LDA predicts that orthorhombic CuSn4 (Ccce, No. 68) has a volume of the unit cell (Z = 4) of 454.9 Å³.